First-principles data

Crystal & Symmetry & Method & Remark & Result \\
\hline
rock salt ThC & Fm-3m, #225 & DFT (PBEsol) & - & magnetic moment per formula unit 0.00 μB \\
tetragonal Li₂MnN₂ & P-4m2, #115 & r2SCAN meta-GGA & the magnetic order is undecided & magnetic moment 0.00 μB/formula unit \\
Lu15AgTi7WO40 & P1 & r2SCANh & - & magnetic moment 0.00 μB/formula unit \\
orthorhombic TaAlB & Cmcm, #63 & r2SCAN meta-GGA & - & net magnetisation per formula unit 0.00 μ_B \\
K2Cu(C2H3O2N3)2·4H2O & P21/c & r2SCAN meta-GGA & the magnetic order is undecided & total spin moment 1.00 μB/formula unit \\
orthorhombic Li₃NpS₄ & Fmmm, #69 & mTASK & another spin order may be lower & total magnetic moment per formula unit 2.0 μB \\
monoclinic KCuH₂ & C2/c, #15 & r2SCAN meta-GGA & - & magnetic moment 0.00 μB per formula unit \\
TaTi2NbO8 & Pmmm & DFT (PBEsol) & - & total magnetic moment 0.15 μB/formula unit \\